Simulation summary

Ga₄SnSb₂Te (I4̄, tetragonal) / r²SCAN+rVV10 / mean refractive index change per unit pressure -74.05 10⁻³ per GPa / highest photoelastic stress coefficient 25.64 per TPa / maximum acousto-optic figure of merit M2 for longitudinal waves 304.02 10⁻¹⁵ s³/kg / highest value of the Brillouin figure n⁷p²/(ρv) 17019 10⁻⁹ m² s/kg